When 1T-tin disulfide is calculated with PBE+D3(BJ), the volume of the unit cell is 67.28 Å³ and the number of atoms in the cell is 3. We ran DFT (PBEsol) on Rb2H2Te [C2/c] and found that its volume of the unit cell is 596.1 Å³ and its number of formula units Z is 4. We ran DFT (PBE) on AuUS [P4/nmm] and found that its volume of the unit cell (6 atoms) is 125.8 Å³. We ran r²SCAN+rVV10 on Rb3Pb2Br5Cl2 [I4/mmm, #139] and found that its volume of the unit cell is 958.3 Å³ and its number of formula units Z is 2. We ran DFT (PBEsol) on lithium thiogallate (LiGaS2) [Cm, #8] and found that its volume of the unit cell is 159.8 Å³, its number of atoms in the cell is 8 and its volume per atom is 19.98 Å³. We ran hybrid DFT (HSE06) on Ir5RhPt2Al8 [Fmmm, #69] and found that its volume of the unit cell (Z = 4) is 868.7 Å³ and its volume per atom is 13.57 Å³. We ran PET-OMat-S+D3(BJ) (machine-learned potential) on potassium hydride (KH) [Fm-3m, #225] and found that its volume of the unit cell (8 atoms) is 174.1 Å³. When V2Ni4Al3Ga3 [I4/mmm, #139] is calculated with BEEF-vdW, the volume of the unit cell is 310.9 Å³ and the number of atoms in the cell is 24. When magnesium plumbide (Mg2Pb) [P-3m1, #164] is calculated with EAM (force field) (remark: doubtful: it relaxed to a cell whose proportions differ from the given one's by over 8%), the volume of the unit cell is 75.95 Å³ and the number of atoms in the cell is 3. We ran DFT (LDA) on Pt5In [P-62m, #189] and found that its volume of the unit cell is 92.94 Å³ and its number of formula units Z is 1. When A15 Mo3Sn [Pm-3n] is calculated with r²SCAN-L, the volume of the unit cell is 133.6 Å³ and the number of formula units Z is 2. We ran r²SCAN+rVV10 on KTh2Se4S2 [Immm, #71] and found that its volume of the unit cell (Z = 2) is 491.9 Å³ and its volume per atom is 27.33 Å³. When Na4RuO4 [I4/m, #87] is calculated with DFT (PBE), the volume of the unit cell is 247.1 Å³, the number of formula units Z is 2 and the volume per atom is 13.73 Å³. When C9H9N3O4 [P-1, #2] is calculated with r²SCAN+rVV10, the volume of the unit cell is 474.0 Å³ and the number of formula units Z is 2. When Cd4ZnO5 [Cmc2_1, #36] is calculated with hybrid DFT (HSE06), the volume of the unit cell is 610.8 Å³ and the number of atoms in the cell is 40. When lanthanum tantalate (LaTaO4) [P2_1, #4] is calculated with DFT (PBEsol), the volume of the unit cell (Z = 2) is 149.5 Å³ and the volume per atom is 12.46 Å³.